Simulation summary

Crystal, Space group, Theory, Result
Au1 Cl1 O2 Sr2, #166, DFT-PBEsol, "volume of the unit cell (hexagonal axes, Z = 3) 389.0 Å³"
B2 In2 P3 Sb1, #160, DFT (r2SCAN), "volume of the unit cell (hexagonal axes, Z = 3) 483.8 Å³"
Fe1 Ge2 Mn3, #72, DFT (r2SCAN), volume of the unit cell (24 atoms) 349.7 Å³
As2 Sc3 Se1, #71, DFT (r2SCAN), volume of the unit cell 245.3 Å³; number of formula units Z 2
Pt1 W1, #59, DFT (r2SCAN), volume of the unit cell 61.84 Å³; number of formula units Z 2
ScRh2Pt, P4/mmm, DFT (r2SCAN), volume of the unit cell 60.32 Å³; number of atoms in the cell 4
Na2LiInBr2Cl4, P1, PET-MAD-S 1.6 (machine-learned potential), volume of the unit cell 264.0 Å³; number of atoms in the cell 10
Cd2 Cs1 Se3, #1, r2SCAN+rVV10, volume of the unit cell (Z = 2) 395.3 Å³
Ba1 Ga1 Ni1 Zn1, #160, MACE-MPA-0 (machine-learned potential), "volume of the unit cell (hexagonal axes, Z = 3) 286.3 Å³"
Bi1 Co1 Ti1, #216, r2SCAN+rVV10, volume of the unit cell 212.4 Å³; number of atoms in the cell 12
zinc-blende GaN, -, r2SCAN+rVV10, volume of the unit cell (8 atoms) 90.40 Å³; volume per atom 11.30 Å³
C2 Mg1 Y2, #187, PET-OMat-S (machine-learned potential), volume of the unit cell (5 atoms) 92.32 Å³
Ge1 Se1, #36, r2SCAN+D4, volume of the unit cell (8 atoms) 193.4 Å³
Ge1 Pt1 Si1 Y1, #8, DFT-PBEsol, volume of the unit cell (Z = 8) 591.1 Å³
Cu16 Sc6 Si7, #225, DFT (LDA), volume of the unit cell 1507 Å³; number of atoms in the cell 116
B1 Zr1, #62, DFT (r2SCAN), volume of the unit cell 108.7 Å³; number of formula units Z 4